First-principles data

At the r2SCAN+SOC level, ordered SnSe0.5Te0.5 (Pmmn) shows a cell volume V of 238.0 Å³ and a number of atoms in the cell of 8.